{"compound": "double perovskite Ba₂YTaO₆", "space_group": "Fm-3m, no. 225", "system": "Ta antisite on the Y site (Ta_Y), in the growth that favours it most", "method": "r2SCAN with HSE06 band edges", "remark": "The perfect crystal gains by a distortion that a defect or a carrier set off in another calculation, so it is probably unstable at 0 K, and these numbers are for the undistorted form", "E_form at the VBM (q = +2) [eV]": -8.20, "E_form at the VBM (q = +1) [eV]": -3.60, "E_form at the VBM (q = 0) [eV]": 1.34, "E_form at the VBM (q = -1) [eV]": 5.97}
{"compound": "α-Si₃N₄", "system": "vacant Si site (Va_Si), site 6c at 0.08 0.51 0, in the growth that favours it most", "method": "r2SCAN with HSE06 band edges", "remark": "further charges may be stable", "E_form at the VBM (q = -2) [eV]": 12.86, "E_form at the VBM (q = -3) [eV]": 16.42, "E_form at the VBM (q = -4) [eV]": 20.49}
{"compound": "BaMgF4", "space_group": "Cmc21", "system": "S on F's site, site 4a at 0 0.08 0.55, in the growth that favours it most", "method": "r2SCAN with HSE06 band edges", "remark": "further charges may be stable", "E_form at the VBM (q = +2) [eV]": -3.39, "E_form at the VBM (q = 0) [eV]": 2.51, "E_form at the VBM (q = -1) [eV]": 7.05}
{"compound": "Cs(NH3)NH2", "space_group": "Pnma", "system": "Ba on Cs's site, in equilibrium with the phases into which the crystal would decompose", "method": "r2SCAN with HSE06 band edges", "remark": "further charges may be stable", "E_form at the VBM (q = +1) [eV]": -2.00, "E_form at the VBM (q = 0) [eV]": 1.81}
{"compound": "Ba₂TiS₄", "space_group": "Pnma, no. 62", "system": "vacant S site (Va_S), site 8d at 0.17 0.51 0.65, in the growth that favours it most", "method": "r2SCAN+rVV10 with HSE06 band edges", "remark": "further charges may be stable; From another starting structure this defect rearranged the whole cell, so a lower form exists, its energies are upper limits, and its levels may be wrong", "E_form at the VBM (q = +2) [eV]": -0.69, "E_form at the VBM (q = +1) [eV]": 0.05, "E_form at the VBM (q = 0) [eV]": 2.59}
{"compound": "BiB₃O₆", "space_group": "Pca2₁, no. 29", "system": "vacant O site (Va_O), site 4a at 0.21 0.31 0.54, in the growth that favours it most", "method": "r2SCAN with HSE06 band edges", "E_form at the VBM (q = +2) [eV]": -4.55, "E_form at the VBM (q = +1) [eV]": -0.88, "E_form at the VBM (q = 0) [eV]": 2.53, "E_form at the VBM (q = -1) [eV]": 7.27, "E_form at the VBM (q = -2) [eV]": 12.08}
{"compound": "Ga₃AlN₄", "space_group": "P-43m, no. 215", "system": "Si replacing Al (Si_Al), in the growth that favours it most", "method": "r2SCAN with HSE06 band edges", "E_form at the VBM (q = +1) [eV]": -2.39, "E_form at the VBM (q = 0) [eV]": 1.20}
{"compound": "CdAlSbS", "space_group": "R3m, no. 160", "system": "Mg replacing Al (Mg_Al), in the growth that favours it most", "method": "r2SCAN+rVV10 with HSE06 band edges", "E_form at the VBM (q = 0) [eV]": 2.30, "E_form at the VBM (q = -1) [eV]": 2.35}